MgNb2S4 (Pnnm), at T = 600 K by DFT (r2SCAN) => κ-weighted median phonon group velocity for transport along the least conductive direction 2.1 km s⁻¹, τ_median of heat carriers along the axis of smallest κ 8.8 ps
Hg3SeS2 (C2) by HSEsol => ΔEf -0.3 eV/atom